Simulation summary

## manganese(II) oxide (space group P6$_{3}$/mmc, #194)
r2SCAN+U results
volume of the conventional unit cell: 131.9 Å³
number of atoms in the cell: 12

## KNaAl4Ge2 (space group P4/nmm)
DFT-r2SCAN results
volume of the conventional unit cell: 348.6 Å³
number of atoms in the cell: 16
volume per atom: 21.79 Å³